1. AgMg₂GaS₄ in I4̄2m, No. 121, substitutional aluminum on the magnesium site (Al_Mg): r2SCAN with HSE06 band edges (remark: further charges may be stable) number of unpaired electrons in the +1 charge state 0.00, number of unpaired electrons in the 0 charge state 1